Calculated properties

1. In2AlGa5As6Sb2 (Pm), short dopant–dopant distance: r2SCAN shortest distance between the two Al atoms 4.161 Å